Computed values

With r2SCAN, we obtain for KFe(CO₃)₂ in R3̄ a cell volume (hexagonal axes, Z = 3) of 365.1 Å³. With PBE, we obtain for ordered Sn₀.₂₅Si₀.₂₅Ge₀.₅ in Pm a volume of the unit cell (12 atoms) of 308.7 Å³. Calculations on Hf2VMo3Si3 in Amm2 with r2SCAN yield a unit cell volume (18 atoms) of 281.1 Å³ and a volume per atom of 15.62 Å³. With PBEsol, we obtain for Pd2Si in Fm-3m a unit cell volume of 180.9 Å³ and a number of atoms in the cell of 12.